| Formula | Method | Remark | Inverse interface capacitance with frozen ions [m²/F] | Added equivalent oxide thickness with frozen ions [Å] |
|---|---|---|---|---|
| Fd-3m La2Zr2O7(110) on Fm-3m NiSi2(110) | r2SCAN+rVV10 | an idealized interface; this method failed its lab check | 4.8 | 1.6 |
| P-3m1 Mg(OH)2(0001) on monolayer WS2 | r2SCAN+rVV10 | an idealized interface; this method failed its lab check | 7.2 | 2.5 |